Computed values

r2SCAN+rVV10 gives K$_2$YbMgBi$_2$ in P$\bar{4}$m2, No. 115 (remark: without LO-TO splitting) a highest optical phonon frequency at Γ of 194 cm-1. r2SCAN+rVV10 predicts that CsNaBa2I6 in R3 has an absolute value of eQV_zz/h at the sodium nucleus of 0.091 MHz and a highest Na NQR frequency of 0.045 MHz. r2SCAN+rVV10 predicts that chalcopyrite AgGaSe$_2$ in I$\bar{4}$2d, No. 122 has a valence-band hole effective mass within the ab plane of 0.84 m0 and a hole effective mass along [001] of 0.32 m0. HSE06 on a learned potential's paths gives O vacancy hopping in cubic Sc$_2$O$_3$ in Ia$\bar{3}$, No. 206 (ion charge: -2, path: the easiest) a barrier height for migration of 0.94 eV.